Simulation summary

compound & space group & functional & linear specific heat coefficient [mJ/(mol K²)] \\
\hline
CaPtP & #194 & PBEsol with the coupling to phonons & 5.70 \\
AuSnAs & #198 & PBEsol with the coupling to phonons & 2.77 \\